Simulation summary

compound	symmetry	method	result
TaTiB4	P6/mmm	r2SCAN+rVV10	cell volume 52.58 Å³; number of formula units Z 1; volume per atom 8.763 Å³
potassium hexachlorotitanate(IV) (K2TiCl6)	I4/m	r2SCAN+rVV10	cell volume 455.6 Å³; number of formula units Z 2
Li2Cu2TiS4	I-42m	r2SCAN+rVV10	unit cell volume 335.2 Å³; number of formula units Z 2; volume per atom 18.62 Å³
ScTi3N4	R-3m	r2SCAN	cell volume V (hexagonal axes, Z = 3) 237.1 Å³; volume per atom 9.880 Å³
Nb2O2(S2O5)(SO3)2	Pc	r2SCAN	cell volume V 538.1 Å³; number of formula units Z 2; volume per atom 14.16 Å³
Gd6O(CO3)6(OH)4	P3	r2SCAN	cell volume (Z = 1) 405.2 Å³; volume per atom 10.39 Å³
LaAlGeO5	C2/c	PBEsol	cell volume (Z = 4) 380.4 Å³
BaCa2Mg	P4/mmm	PBEsol	cell volume V (4 atoms) 159.4 Å³
zinc-blende HgSe	F-43m	vdW-DF3-opt1	unit cell volume (8 atoms) 235.0 Å³; volume per atom 29.38 Å³
CdBiS2Br	C2/m	r2SCAN	conventional cell volume (Z = 4) 508.7 Å³
LiCaUS4	Imma	r2SCAN+rVV10	unit cell volume 696.6 Å³; number of atoms in the cell 28
BaAu2F12	P-4m2	vdW-DF-cx	volume of the unit cell (15 atoms) 245.2 Å³
Sc2InN3	C2/c	PET-OMat-S+D3(BJ) (machine-learned potential)	volume of the unit cell 281.2 Å³; number of formula units Z 4; volume per atom 11.72 Å³
RbTl2InCl6	R-3	r2SCAN+rVV10	conventional cell volume (hexagonal axes, Z = 3) 937.2 Å³
FeTlAs	P4/mmm	PBE	unit cell volume 263.0 Å³; number of atoms in the cell 12
orthorhombic yttrium orthochromite	-	PBE+U	unit-cell volume 227.2 Å³; number of formula units Z 4